First-principles data

1. rhombohedral LaYCS (10-14) surface (#160): r2SCAN meta-GGA surface energy γ 0.7 J/m2
2. perite PbBiO2Cl (1 1 0) surface, thickness t = 15.3 Å: OFR2 (remark: doubtful: it includes the strain energy of another functional's geometry) surface energy γ 0.4 J/m2
3. cubic Y3Au3Sb4 (3 1 0) surface (#220): r2SCAN meta-GGA (remark: may be polar) surface energy γ 0.9 J/m2
4. hexagonal MnFeGa (10-13) surface (#194): r2SCAN meta-GGA surface energy γ 1.7 J/m2
5. monoclinic ZnSnAsP (2 2 1) surface (#9): r2SCAN+rVV10 surface energy γ 0.9 J/m2
6. Al3AsSe3 (R3m), (10-14) surface: r2SCAN+rVV10 surface energy γ 0.7 J/m2
7. tetragonal SrCuRhSb2 (1 0 0) surface (#129), thickness t = 4.5 Å: PET-OMAD-S (machine-learned potential) surface energy γ 0.6 J/m2
8. hexagonal TiVMo2N4 (11-20) surface (#187), thickness t = 5.6 Å: WC (remark: doubtful: it includes the strain energy of another functional's geometry) surface energy γ 2.9 J/m2
9. monoclinic Ta5Ni (1 1 -2) surface (#12), nonmagnetic calculation: r2SCAN meta-GGA surface energy γ 2.6 J/m2
10. Ir3Ge2Te (P21/c), (100) surface: r2SCAN+rVV10 surface energy γ 0.8 J/m2
11. tetragonal Ag2CdSnTe4 (1 0 0) surface (#82): r2SCAN meta-GGA surface energy γ 0.4 J/m2
12. orthorhombic MoFeSi (1 1 2) surface (#62): r2SCAN meta-GGA surface energy γ 2.2 J/m2
13. monoclinic KSbS2 (1 1 0) surface (#15): r2SCAN+rVV10 surface energy γ 0.3 J/m2
14. trigonal Hf3BN2 (10-12) surface (#164): r2SCAN meta-GGA surface energy γ 1.6 J/m2
15. trigonal TlCrOsO6 (11-20) surface (#149), thickness t = 5.1 Å: HSE06 hybrid DFT (remark: doubtful: it includes the strain energy of another functional's geometry) surface energy γ -0.3 J/m2
16. cubic NF3 (trifluoramine) (#220), (3 3 2) facet: r2SCAN+rVV10 surface energy γ 0.1 J/m2